According to r2SCAN meta-GGA, NbBa3LiO6 in R-3c, No. 167 has an energy above the ground-state hull of 0.0 meV/atom, a cohesive energy of the solid of 5.77 eV/atom and a mass density of 5.70 g/cc.
According to r2SCAN+rVV10, C18H20 in P21/c, No. 14 has an energy above the ground-state hull of 102 meV/atom, a cohesive energy of the solid of 4.95 eV/atom and a mass density of 1.26 g/cc.
At the r2SCAN meta-GGA level, SrCaRu2O8 in P-3m1 shows an energy above the ground-state hull of 104 meV/atom, a cohesive energy of the solid of 4.98 eV/atom and a mass density of 3.59 g/cc.
At the r2SCAN+U level, Li2ZnCoF6 in R3 shows an energy above the ground-state hull of 13 meV/atom and a mass density of 4.08 g/cc.
According to r2SCAN+rVV10, Fr2KInCl6 in Fm-3m has an energy above the ground-state hull of 0.0 meV/atom, a mass density of 4.16 g/cc and a formation enthalpy with spin-orbit coupling of -2.040 eV/atom.
According to r2SCAN meta-GGA, EuLaGe2O7 in C2, No. 5 has an energy above the ground-state hull of 33 meV/atom, a cohesive energy of the solid of 5.70 eV/atom and a mass density of 5.46 g/cc.
At the r2SCAN+U level, Co2O3H3Br in C2/m, No. 12 shows an energy above the ground-state hull of 0.0 meV/atom and a mass density of 4.00 g/cc.
At the r2SCAN+rVV10 level, Cu3TaPo2Se2 in Cmm2, No. 35 shows an energy above the ground-state hull of 59 meV/atom, a cohesive energy of the solid of 4.18 eV/atom, a mass density of 7.95 g/cc and a formation enthalpy with spin-orbit coupling of -0.255 eV/atom.
According to r2SCAN+rVV10, HgGeSe in Pmn21 has an energy above the ground-state hull of 83 meV/atom, a cohesive energy of the solid of 2.59 eV/atom, a mass density of 7.41 g/cc and a formation enthalpy with spin-orbit coupling of -0.064 eV/atom.
At the r2SCAN meta-GGA level, SrSi7N10 in Pc, No. 7 shows an energy above the ground-state hull of 16 meV/atom, a cohesive energy of the solid of 5.89 eV/atom and a mass density of 3.32 g/cc.
According to r2SCAN+rVV10, C10H18N4O4S3 in P-1 has an energy above the ground-state hull of 290 meV/atom, a cohesive energy of the solid of 4.27 eV/atom and a mass density of 1.53 g/cc.
According to r2SCAN+U+rVV10, MnTlLi2Cl6 in P-1, No. 2 has an energy above the ground-state hull of 69 meV/atom, a mass density of 3.25 g/cc and a formation enthalpy with spin-orbit coupling of -1.526 eV/atom.
At the r2SCAN+rVV10 level, K2Pd2UTe4 in C2/m shows an energy above the ground-state hull of 41 meV/atom, a cohesive energy of the solid of 3.87 eV/atom, a mass density of 6.47 g/cc and a formation enthalpy with spin-orbit coupling of -0.894 eV/atom.
At the r2SCAN meta-GGA level, ThTlF5 in P21/c, No. 14 shows an energy above the ground-state hull of 0.0 meV/atom, a cohesive energy of the solid of 5.54 eV/atom, a mass density of 7.65 g/cc and a formation enthalpy with spin-orbit coupling of -3.736 eV/atom.
According to r2SCAN meta-GGA, YbKFr2F6 in Fm-3m, No. 225 has an energy above the ground-state hull of 0.0 meV/atom, a mass density of 6.07 g/cc and a formation enthalpy with spin-orbit coupling of -3.464 eV/atom.
At the r2SCAN meta-GGA level, CrCa3N4 in Pnma, No. 62 shows an energy above the ground-state hull of 61 meV/atom, a cohesive energy of the solid of 4.73 eV/atom and a mass density of 3.50 g/cc.
According to r2SCAN+U, CsMn(NO2)3 in R3 has an energy above the ground-state hull of 201 meV/atom and a mass density of 3.53 g/cc.
According to r2SCAN meta-GGA, Ru4MgSr10O20 in I4/m, No. 87 has an energy above the ground-state hull of 0.0 meV/atom, a cohesive energy of the solid of 5.38 eV/atom and a mass density of 5.63 g/cc.
At the r2SCAN meta-GGA level, Ta2MgPb3O9 in P-3m1, No. 164 shows an energy above the ground-state hull of 37 meV/atom, a cohesive energy of the solid of 5.83 eV/atom, a mass density of 9.76 g/cc and a formation enthalpy with spin-orbit coupling of -2.315 eV/atom. Measurements on Ta2MgPb3O9 (cubic perovskite, Pm-3m) find a density of 9.65 g/cm³ (single crystal).
At the r2SCAN+rVV10 level, KAuAsS3 in C2/m shows an energy above the ground-state hull of 31 meV/atom, a cohesive energy of the solid of 3.36 eV/atom, a mass density of 4.46 g/cc and a formation enthalpy with spin-orbit coupling of -0.515 eV/atom.
According to r2SCAN+rVV10, UHSeBr in R3m, No. 160 has an energy above the ground-state hull of 64 meV/atom, a cohesive energy of the solid of 4.39 eV/atom, a mass density of 7.48 g/cc and a formation enthalpy with spin-orbit coupling of -1.265 eV/atom.
According to r2SCAN+U+rVV10, Rb2VCl4 in I4/mmm has an energy above the ground-state hull of 9 meV/atom and a mass density of 3.08 g/cc.
According to r2SCAN meta-GGA, NaCuHg2F8 in Cmmm has an energy above the ground-state hull of 33 meV/atom, a cohesive energy of the solid of 2.93 eV/atom, a mass density of 6.14 g/cc and a formation enthalpy with spin-orbit coupling of -1.842 eV/atom.
According to r2SCAN+rVV10, TlRuO4Cl in C2/m has an energy above the ground-state hull of 141 meV/atom, a cohesive energy of the solid of 3.91 eV/atom, a mass density of 5.09 g/cc and a formation enthalpy with spin-orbit coupling of -0.781 eV/atom.
According to r2SCAN+rVV10, CdSmCsSe3 in Cmcm, No. 63 (remark: 4f levels left out) has an energy above the ground-state hull of 0.0 meV/atom and a mass density of 5.50 g/cc. In the lab, it shows a density of 5.529 g/cm³ (orthorhombic, 153 K, calculated from X-ray cell).
At the r2SCAN+rVV10 level, BiSbO3 in R-3, No. 148 shows an energy above the ground-state hull of 137 meV/atom, a cohesive energy of the solid of 4.08 eV/atom, a mass density of 8.05 g/cc and a formation enthalpy with spin-orbit coupling of -1.203 eV/atom.
According to r2SCAN+U+rVV10, Mn2CdCs3Cl9 in P-3m1, No. 164 has an energy above the ground-state hull of 3 meV/atom and a mass density of 3.85 g/cc.
At the r2SCAN+rVV10 level, Mg2AgRb3Cl8 in P-3m1, No. 164 shows an energy above the ground-state hull of 71 meV/atom, a cohesive energy of the solid of 3.42 eV/atom and a mass density of 2.83 g/cc.
According to r2SCAN+U, CoPdP2O7 in C2 has an energy above the ground-state hull of 60 meV/atom and a mass density of 4.43 g/cc.
At the r2SCAN+rVV10 level, AgLiAt2 in P3m1, No. 156 shows an energy above the ground-state hull of 40 meV/atom, a mass density of 6.09 g/cc and a formation enthalpy with spin-orbit coupling of -0.501 eV/atom.
According to r2SCAN+rVV10, C6H7NO2 in P-1, No. 2 has an energy above the ground-state hull of 205 meV/atom, a cohesive energy of the solid of 4.86 eV/atom and a mass density of 1.52 g/cc.
At the r2SCAN meta-GGA level, Zn2PbSrO2S2 in P3m1, No. 156 shows an energy above the ground-state hull of 41 meV/atom, a cohesive energy of the solid of 3.96 eV/atom, a mass density of 5.62 g/cc and a formation enthalpy with spin-orbit coupling of -1.529 eV/atom.